orthorhombic Au14PtPd (Amm2) / r2SCAN / Pd 4d partial density of states at the Fermi level per eV per Pd atom 0.40 / Pt 5d partial density of states at the Fermi level per eV per Pt atom 0.45 / Au 5d partial density of states at the Fermi level per eV per Au atom 0.090
tetragonal ZnAu3Mg2 (P4/mmm), (001)-oriented surface, Au-terminated, with Mg, Au and Mg beneath / r2SCAN / WF 4.68 eV
BaTiO3 (Amm2) / r2SCAN / density ρ 5.95 g/cm3 / energy relative to competing phases -40 meV/atom / cohesive energy Ec 6.46 eV/atom; vs observed: BaTiO3 (P4mm): density = 6.02 g/cm³ (300 K)
orthorhombic In2BaTe4 (Cccm) / r2SCAN and r2SCAN+rVV10 / high-frequency dielectric constant 7.47 / lattice contribution to the static dielectric constant 3.82 / refractive index 2.73 / birefringence δ 0.427 / electronic zero-frequency reflectivity R(0) 0.215 / electronic polarizability volume 43.1 Å³ per formula unit